formula & symmetry & theory & color coordinate L* & redness (a*) & CIELAB b* (+ yellow, − blue) & chroma C* \\
\hline
Ti$_2$MoNi & P4/mmm & r2SCAN & 84 & -5 & 5 & 7 \\
LaCu$_2$AsN & Cmcm & r2SCAN & 68 & -4 & 3 & 5 \\